- AgMg2InSe4 [Cm]: r²SCAN + SOC (remark: The undoped crystal's own electrons and holes change the coefficient by 10 μV/K or more up to 10¹⁸ per cm³ at 600 K and up to 10¹⁹ at 900 K, and the second set's often at heavier doping and lower temperature too. Those values, of which some even have their sign reversed, hang on the gap, and on giving electrons and holes the same relaxation time. r2SCAN usually makes a gap too narrow. HSE06 gives these bands a gap of 1.15 eV) undoped conductivity over relaxation time (600 K) 0.016 ×10¹⁸ per Ω m s, undoped conductivity over relaxation time (900 K) 0.19 ×10¹⁸ per Ω m s